Simulation summary

tetragonal scandium orthoniobate in I4₁/a was studied in r²SCAN, where its cell volume V (Z = 4) equals 263.3 Å³. Within GGA-PBE, tetragonal LaAgSb₂ in P4/nmm is found to have a cell volume V of 215.3 Å³ and a number of formula units Z of 2. Within rev-vdW-DF2, WSSe in Pnnm is found to have a cell volume V (Z = 4) of 231.9 Å³ and a volume per atom of 19.33 Å³. monoclinic CuSc₂TiO₆ in P2₁/c was studied in r2SCAN+U, where its cell volume V (20 atoms) equals 206.6 Å³. Within MS-PBEl, hexagonal Hf₃ZrMo₂N₆ in P6̄m2 is found to have a cell volume V (12 atoms) of 132.9 Å³ and a volume per atom of 11.08 Å³. Within rev-vdW-DF2, monoclinic SnGeSb₄S₈ in Cm is found to have a cell volume V of 670.0 Å³, a number of formula units Z of 2 and a volume per atom of 23.93 Å³. Within GGA-PBE, tetragonal KLa₂VO₅ in I4/mcm is found to have a cell volume V of 562.3 Å³, a number of formula units Z of 4 and a volume per atom of 15.62 Å³. Within GGA-PBEsol, Pb2Si5C in Cmm2 is found to have a cell volume V of 341.0 Å³ and a number of atoms in the cell of 16. Au2CdGeTe4 in I-4 was studied in r²SCAN, where its cell volume V equals 505.7 Å³ and its number of atoms in the cell equals 16. Within r2SCAN+rVV10, trigonal GeIn₄STe₆ in P3̄m1 is found to have a cell volume V of 353.9 Å³, a number of atoms in the cell of 12 and a volume per atom of 29.49 Å³. trigonal Cd₂Zn₄S₅Te in P3 was studied in PET-OMat-S (machine-learned potential), where its cell volume V equals 281.6 Å³, its number of atoms in the cell equals 12 and its volume per atom equals 23.47 Å³. Within r2SCAN+rVV10, monoclinic ScSnSbS₅ in C2/m is found to have a cell volume V (Z = 4) of 752.3 Å³. CaB2O4 in Cccm was studied in LDA, where its cell volume V equals 260.5 Å³ and its number of formula units Z equals 4. Mg4TeSe3 in P-43m was studied in LDA, where its cell volume V equals 215.1 Å³, its number of formula units Z equals 1 and its volume per atom equals 26.89 Å³. Within MACE-MPA-0 (machine-learned potential), monoclinic Sc₂Nb₂Fe₂SiGe₃ in Cm is found to have a cell volume V of 319.7 Å³, a number of atoms in the cell of 20 and a volume per atom of 15.99 Å³. monoclinic YSeO₃F in P2₁/m was studied in GGA-PBEsol, where its cell volume V (12 atoms) equals 197.4 Å³ and its volume per atom equals 16.45 Å³. tetragonal HfCo₂Ga in P4₂/mmc was studied in PET-OMat-S (machine-learned potential), where its cell volume V (Z = 4) equals 222.3 Å³. Within GGA-PBEsol, monoclinic Cd₃ZnSe₄ in Pm is found to have a cell volume V of 213.0 Å³ and a number of formula units Z of 1. orthorhombic Sm₄GaSbS₉ in Aea2 was studied in r2SCAN+D3, where its cell volume V (Z = 8) equals 2711 Å³ and its volume per atom equals 22.59 Å³. Within r²SCAN, orthorhombic LiBaAgS₂ in Cmme is found to have a cell volume V (20 atoms) of 453.0 Å³. Within r²SCAN, trigonal Ti₂AuB₃ in P3̄m1 is found to have a cell volume V of 129.2 Å³, a number of formula units Z of 2 and a volume per atom of 10.77 Å³. Within GGA-PBEsol, orthorhombic Ge₅Sn₂C in Cmm2 is found to have a cell volume V (16 atoms) of 356.6 Å³. Within GGA-PBE, orthorhombic Y₆Co₂In in Immm is found to have a cell volume V (Z = 4) of 916.2 Å³. Within GGA-PBE, orthorhombic Ba₂Bi₃ in Fmmm is found to have a cell volume V (40 atoms) of 1595 Å³. Within GGA-PBE, cubic perovskite CsHgF3 in Pm-3m is found to have a cell volume V of 102.0 Å³ and a number of atoms in the cell of 5. Within B3LYP, tetragonal V₅Ge₃ in I4/mcm is found to have a cell volume V (Z = 4) of 468.8 Å³. Within r²SCAN, tetragonal Mg₄Ta₃W₂Au₅ in P4/mmm is found to have a cell volume V of 243.9 Å³, a number of formula units Z of 1 and a volume per atom of 17.42 Å³. Ca3Cd(O2)4 in P2 was studied in r²SCAN, where its cell volume V equals 150.7 Å³ and its number of atoms in the cell equals 12. Within rev-vdW-DF2, PbTeO3 in I4mm is found to have a cell volume V (Z = 2) of 191.2 Å³ and a volume per atom of 19.12 Å³. Within r²SCAN, tetragonal HgBe₃Te₄ in I4̄2m is found to have a cell volume V of 406.1 Å³ and a number of formula units Z of 2. Within HSE06+D3(BJ), triclinic TiTeSe₂S₂ in P1̄ is found to have a cell volume V (Z = 2) of 263.6 Å³. triclinic KSr₄GdYAl(BO₃)₆ in P1 was studied in r²SCAN, where its cell volume V equals 385.0 Å³ and its number of atoms in the cell equals 32.